Simulation summary

1. perovskite LaTmO3, Tm(La) center, growth conditions most conducive to defect formation: r2SCAN with HSE06 band edges (remark: further charges may be stable) E_f(q = 0, E_F = E_VBM) 0.92 eV, E_f(q = -1, E_F = E_VBM) 6.52 eV, E_f(q = -2, E_F = E_VBM) 12.03 eV
2. orthorhombic CdBe2Se3 (space group No. 43), Cd(i) center, growth conditions most conducive to defect formation: r2SCAN with HSE06 band edges E_f(q = +2, E_F = E_VBM) 0.40 eV, E_f(q = +1, E_F = E_VBM) 2.13 eV, E_f(q = 0, E_F = E_VBM) 4.28 eV, E_f(q = -1, E_F = E_VBM) 7.23 eV, E_f(q = -2, E_F = E_VBM) 10.46 eV, E_f(q = -3, E_F = E_VBM) 14.49 eV
3. In2MoO6 (space group P42/mnm), Mg on In's site, in the growth that favours it most: r2SCAN with HSE06 band edges (remark: further charges may be stable) E_f(q = +1, E_F = E_VBM) 2.06 eV, E_f(q = 0, E_F = E_VBM) 1.54 eV, E_f(q = -1, E_F = E_VBM) 2.29 eV
4. ullmannite-type IrSbSe (space group P213), P on Se's site, in the growth that favours it most: r2SCAN with HSE06 band edges E_f(q = 0, E_F = E_VBM) 1.50 eV, E_f(q = -1, E_F = E_VBM) 1.51 eV
5. cubic SiN2 (space group No. 205), H(i) center, growth conditions most conducive to defect formation: r2SCAN with HSE06 band edges E_f(q = +1, E_F = E_VBM) 1.64 eV, E_f(q = 0, E_F = E_VBM) 4.39 eV, E_f(q = -1, E_F = E_VBM) 6.81 eV
6. YIn3S6 (space group P21/m), Tb on Y's site, in the growth that favours it most: r2SCAN with HSE06 band edges E_f(q = +2, E_F = E_VBM) -0.96 eV, E_f(q = 0, E_F = E_VBM) -0.01 eV
7. 4H-silicon carbide (space group No. 186), Li(C) center, 2a site (0, 0, 0.19), most favorable growth conditions for the defect: r2SCAN with HSE06 band edges (remark: further charges may be stable) E_f(q = +3, E_F = E_VBM) 1.39 eV, E_f(q = +2, E_F = E_VBM) 2.73 eV, E_f(q = +1, E_F = E_VBM) 4.34 eV, E_f(q = 0, E_F = E_VBM) 6.43 eV, E_f(q = -1, E_F = E_VBM) 8.70 eV, E_f(q = -2, E_F = E_VBM) 12.45 eV
8. hexagonal Ca6GaN5 (space group No. 193), V(Ca) center, growth conditions most conducive to defect formation: r2SCAN with HSE06 band edges (remark: further charges may be stable) E_f(q = -2, E_F = E_VBM) 5.97 eV
9. triclinic PtSi3As2 (space group No. 1), V(Si) center, 1a site (0.19, 0.75, 0.84), most favorable growth conditions for the defect: r2SCAN with HSE06 band edges (remark: further charges may be stable) E_f(q = +1, E_F = E_VBM) 2.16 eV, E_f(q = -1, E_F = E_VBM) 2.31 eV, E_f(q = -2, E_F = E_VBM) 2.93 eV, E_f(q = -3, E_F = E_VBM) 4.12 eV
10. ScGa3N4 (space group Cm), interstitial N, in the growth that favours it most: r2SCAN with HSE06 band edges E_f(q = +3, E_F = E_VBM) 1.52 eV, E_f(q = +1, E_F = E_VBM) 2.75 eV, E_f(q = 0, E_F = E_VBM) 4.14 eV, E_f(q = -1, E_F = E_VBM) 6.28 eV
11. rhombohedral platinum disulfide (space group No. 166), F(S) center, growth conditions most conducive to defect formation: r2SCAN+rVV10 with HSE06 band edges E_f(q = +1, E_F = E_VBM) 0.15 eV, E_f(q = 0, E_F = E_VBM) 1.29 eV, E_f(q = -1, E_F = E_VBM) 3.05 eV, E_f(q = -2, E_F = E_VBM) 5.22 eV, E_f(q = -3, E_F = E_VBM) 7.62 eV
12. tetragonal Cd3BeS4 (space group No. 121), H(i) center, growth conditions most conducive to defect formation: r2SCAN with HSE06 band edges E_f(q = +1, E_F = E_VBM) 0.10 eV, E_f(q = -1, E_F = E_VBM) 4.32 eV